DFT results

## Al2GaScO6 in #164, fixed ScInAl2O6 cell
DFT (PBEsol) results
ε_s: 18.0

## InFeTeO6 in #102
r2SCAN+U and HSE06 results
ε_s: 14.1

## BiLiOSe in #129, ε_biax = -1.5% in the (001) plane
DFT (PBEsol) results
ε_s: 44.2

## CaAgPO4 in Cmcm
r2SCAN meta-GGA results
ε_s: 9.4